Simulation summary

r²SCAN predicts that cubic Ni6Sc12P (Im-3) (remark: metallic, and in good metals electrons carry most of the heat) has a bulk over shear modulus of 2.60, a longitudinal sound speed of 5.35 km/s, a transverse sound speed of 2.70 km/s, a mean sound speed of 3.03 km/s, a Debye temperature of 340 K and a minimum lattice thermal conductivity of 0.85 W/(m K). r2SCAN+U predicts that NaNiCoVO6 (C2) has a volume of 12 Å³ per atom. r²SCAN predicts that rhombohedral Cr3MnMg2S8 (R-3m) (temperature: 300 K) (remark: metallic, and in good metals electrons carry most of the heat; the lattice part leaves out scattering by electrons, so may be too high) has a lattice thermal conductivity within one 100 nm grain (a) of 5.0 W/(m K), a lattice thermal conductivity within one 100 nm grain (b) of 5.0 W/(m K) and a lattice thermal conductivity within one 100 nm grain (c) of 3.7 W/(m K). r2SCAN+rVV10 predicts that C20H24N2O14Rb2 (P-1) has a mean electron effective mass of 6.10 electron masses. r²SCAN predicts that tetragonal IrY5S4 (I4/mmm) has an elastic constant (C11) of 155 GPa, an elastic constant (C12) of 92.9 GPa, an elastic constant (C13) of 43.0 GPa, an elastic constant (C33) of 165 GPa, an elastic constant (C44) of 39.5 GPa and an elastic constant (C66) of 91.1 GPa. r²SCAN predicts that the (100) monoclinic Sn2Al3Nb15 surface (P2/m) has a surface energy of 2.0 J/m². PBEsol+DMFT gives a substitutional vanadium impurity at the Mo site (site 4 of 5) in trigonal ordered TaW0.5Mo2.5N4 (P3m1) (dopant: V, 20%) a largest lasting moment of a d shell in the paramagnet of 0.070 μB and a largest instantaneous moment of a d shell of 1.675 μB. r²SCAN gives NASICON-type Ti2P3O12 a vibrational free energy (50 K) of 88 meV/atom, a vibrational free energy (100 K) of 87 meV/atom, a vibrational free energy (200 K) of 79 meV/atom, a vibrational free energy (298 K) of 64 meV/atom, a vibrational free energy (600 K) of -11 meV/atom and a vibrational free energy (1000 K) of -163 meV/atom.